Computed values

Ca3CdO4 [Cmmm], [100] axis strained uniaxially by -1.5%; PBEsol; longest Ca–neighbour distance in the first coordination sphere: 2.387 Å; strain averaged over the two transverse directions: 0.394 %